1. CuHo2O5Sr in Pnma, No. 62: r2SCAN+U net magnetic moment excluding 4f moments 0.00 μB per formula unit
2. Fe13GePr6 in I4/mcm, No. 140: r²SCAN net magnetic moment excluding 4f moments 0.00 μB per formula unit
3. Fe13HgPr6 in I4/mcm, No. 140: r²SCAN net magnetic moment excluding 4f moments 30.62 μB per formula unit, magnetisation excluding the 4f contribution 0.91 T, degree of spin polarisation at the Fermi energy in per cent (4f moments omitted) -42
4. PuRb2S6Tb2 in C2/m, No. 12: r2SCAN+rVV10 net magnetic moment excluding 4f moments 0.00 μB per formula unit